{"formula": "monoclinic UO2(C2O4)·3H2O", "sg": "No. 14", "xc": "r2SCAN+rVV10", "shortest H–O bond length [Å]": 0.97, "shortest C–O bond length [Å]": 1.25, "shortest U–O bond length [Å]": 1.77}
{"formula": "hexagonal Al3RuSc3Sn2", "sg": "No. 189", "xc": "r²SCAN", "ρ × λ (worst axis) [×10⁻¹⁶ Ω m²]": 50.8}
{"formula": "MgWO4", "sg": "Pbcn", "case": "at 300 K", "xc": "r²SCAN", "lattice thermal conductivity [W/m-K]": 5.6, "lattice contribution to thermal conductivity in the isotopically pure limit [W/m-K]": 5.7, "lattice thermal conductivity κL for 100 nm grains [W/m-K]": 4.0, "thermal diffusivity due to phonons [mm²/s]": 2.1, "volumetric heat capacity at constant volume [MJ/(m³ K)]": 2.70, "heat-capacity-weighted anharmonic phonon linewidth as a percentage of frequency": 1.9}
{"formula": "orthorhombic Fe14SiW", "sg": "No. 65", "xc": "r2SCAN + spin-orbit coupling", "spin magnetisation [T]": 2.10}